Simulation summary

vacancy-ordered double perovskite Cs2TiCl6
functional: r2SCAN+rVV10
cell volume V: 1045 Å³
number of formula units Z: 4

In4AlSb5 [R3m]
functional: OFR2
cell volume V (hexagonal axes): 997.1 Å³
number of formula units Z: 3

ilmenite-type ZnGeO3
functional: DFT-HSE06
cell volume V (hexagonal axes): 296.4 Å³
number of atoms in the cell: 30

Ge2Sn2Si3C [Amm2]
functional: DFT-HSE06
cell volume V: 342.1 Å³
number of formula units Z: 2
volume per atom: 21.38 Å³

ilmenite-type MgSnO3 [R-3]
functional: DFT-r2SCAN
cell volume V (hexagonal axes): 338.4 Å³
number of formula units Z: 6

CuAlTe2 [R-3m]
functional: DFT-r2SCAN
cell volume V (hexagonal axes, 12 atoms): 269.4 Å³

Rh5NiCu4 [P3m1]
functional: HSEsol
cell volume V (10 atoms): 124.2 Å³

BaPt6P2 [Pa-3]
functional: DFT-r2SCAN
cell volume V (36 atoms): 632.9 Å³
volume per atom: 17.58 Å³

Sc3RhO6 [R-3]
functional: DFT-r2SCAN
cell volume V (hexagonal axes): 697.2 Å³
number of formula units Z: 6

NaGaBr4 [Pnma]
functional: r2SCAN+rVV10
cell volume V: 741.6 Å³
number of atoms in the cell: 24
volume per atom: 30.90 Å³

ordered Na0.5Li1.5SrS2 [Cm]
functional: BEEF-vdW
cell volume V (20 atoms): 439.9 Å³
volume per atom: 21.99 Å³

SrCaN4 [C2]
functional: DFT-PBEsol
cell volume V: 163.8 Å³
number of formula units Z: 2

CuIn2 [Fm-3m]
functional: DFT (LDA)
cell volume V (12 atoms): 236.7 Å³
volume per atom: 19.72 Å³

HfIrGa5 [P4/mmm]
functional: r2SCAN+SOC
cell volume V (7 atoms): 117.9 Å³

Ag5Ga3Te8 [P-4]
functional: DFT-r2SCAN
cell volume V: 492.3 Å³
number of formula units Z: 1
volume per atom: 30.77 Å³

BaZn2As2 [P-3m1]
functional: DFT-PBEsol
cell volume V: 117.2 Å³
number of atoms in the cell: 5
volume per atom: 23.45 Å³

CaIrGa3Al [Pmma]
functional: DFT-r2SCAN
cell volume V (Z = 2): 218.0 Å³

SiGe7 [P-4m2]
functional: Tersoff (force field)
cell volume V: 178.2 Å³
number of atoms in the cell: 8

hexagonal close-packed Zr
functional: DFT-r2SCAN
cell volume V (2 atoms): 47.00 Å³

rock-salt AgCl [Fm-3m]
functional: DFT-PBEsol
cell volume V: 161.4 Å³
number of formula units Z: 4
volume per atom: 20.17 Å³

Au2CdSnS4 [I-42m]
functional: DFT (LDA)
cell volume V: 367.2 Å³
number of atoms in the cell: 16

MnSi [P4/mmm]
functional: DFT-r2SCAN
cell volume V: 22.24 Å³
number of formula units Z: 1

In3Al3GaP2As5 [Cm]
functional: DFT-PBEsol
cell volume V (28 atoms): 676.9 Å³

MnCO3 [P2/c]
functional: DFT-r2SCAN
remark: not the ground state
cell volume V (Z = 2): 106.3 Å³

CdAl2GeAs4 [I-42m]
functional: r2SCAN+rVV10
cell volume V: 379.4 Å³
number of formula units Z: 2

BaBi2Se6 [P-31m]
functional: MACE-MPA-0 (machine-learned potential)
cell volume V (9 atoms): 307.5 Å³

CsVF6 [F-43m]
functional: DFT-r2SCAN
remark: doubtful
cell volume V (Z = 4): 713.1 Å³
volume per atom: 22.28 Å³

pilsenite (Bi4Te3) [R-3m]
functional: vdW-DF3-opt2
cell volume V (hexagonal axes): 726.2 Å³
number of formula units Z: 3

CdClI [P21/m]
functional: r2SCAN+D3(BJ)
cell volume V: 190.7 Å³
number of formula units Z: 2

IrPS [Pca21]
functional: r2SCAN+rVV10
cell volume V (Z = 4): 181.0 Å³
volume per atom: 15.08 Å³

Ti2Nb2CN3 [I4/mmm]
functional: DFT-PBEsol
cell volume V: 161.5 Å³
number of formula units Z: 2

Bi3PS2 [Immm]
functional: MS1
cell volume V: 303.1 Å³
number of atoms in the cell: 12